Calculated properties

K₂SiS₃ (potassium metathiosilicate) [C2/m, monoclinic]
functional: r²SCAN+rVV10
cell volume V (Z = 4): 636.0 Å³

HgRb₂Se [Fm3̄m, cubic]
functional: r²SCAN
cell volume V (Z = 4): 565.0 Å³

Ni₆FeCo [Fm3̄m, cubic]
functional: PBEsol
unit cell volume (32 atoms): 335.8 Å³

B2 barium monotelluride
functional: r²SCAN
unit-cell volume (Z = 1): 76.31 Å³

ilmenite magnesium titanium trioxide
functional: rigid-ion Morse (force field)
unit cell volume (hexagonal axes, 30 atoms): 317.0 Å³

BiCu₆AsS₈ [F4̄3m, cubic]
functional: r²SCAN
unit cell volume: 1233 Å³
number of atoms in the cell: 64

AlTa [Pm3̄m, cubic]
functional: PET-OMat-S (machine-learned potential)
unit-cell volume: 33.49 Å³
number of formula units Z: 1

Al₃IrW [I4mm, tetragonal]
functional: PBE
volume of the unit cell: 147.1 Å³
number of atoms in the cell: 10
volume per atom: 14.71 Å³

InCd₂Pd₉ [P3̄m1, trigonal]
functional: PBEsol
unit cell volume: 186.3 Å³
number of atoms in the cell: 12

γ-gallium monoselenide
functional: r²SCAN+D4
volume of the conventional unit cell (hexagonal axes): 295.8 Å³
number of atoms in the cell: 12

chalcopyrite magnesium silicon arsenide
functional: PBEsol
unit cell volume (16 atoms): 374.1 Å³

bcc vanadium metal
functional: PET-OMat-S (machine-learned potential)
cell volume V: 26.87 Å³
number of atoms in the cell: 2